{"formula": "KFeCr2O8", "sg": "P-3", "xc": "r2SCAN+U", "unit cell volume (Z = 1) [Å³]": 175.0, "volume per atom [Å³]": 14.58}
{"formula": "NiCu4Al2", "sg": "R-3m", "xc": "EAM (force field)", "remark": "doubtful: it relaxed to a cell whose proportions differ from the given one's by over 8%", "unit cell volume (hexagonal axes, 21 atoms) [Å³]": 275.1}
{"formula": "Sm2Mo4O15", "sg": "P-1", "xc": "r2SCAN meta-GGA", "unit cell volume [Å³]": 972.1, "number of formula units Z": 3, "volume per atom [Å³]": 15.43}
{"formula": "Na2Al2As2O", "sg": "P-6m2", "xc": "r2SCAN meta-GGA", "unit cell volume [Å³]": 135.5, "number of formula units Z": 1}
{"formula": "InAlAsSb", "sg": "R3m", "xc": "DFT-LDA", "unit cell volume (hexagonal axes) [Å³]": 338.7, "number of formula units Z": 3}
{"formula": "TaMo2O8", "sg": "P-3m1", "xc": "r2SCAN+rVV10", "unit cell volume [Å³]": 167.5, "number of formula units Z": 1}
{"formula": "V3SnO8", "sg": "Immm", "xc": "HSEsol", "unit cell volume [Å³]": 240.9, "number of atoms in the cell": 24}
{"formula": "BiAs", "sg": "Pnma", "xc": "r2SCAN+rVV10", "unit cell volume [Å³]": 219.5, "number of formula units Z": 4, "volume per atom [Å³]": 27.44}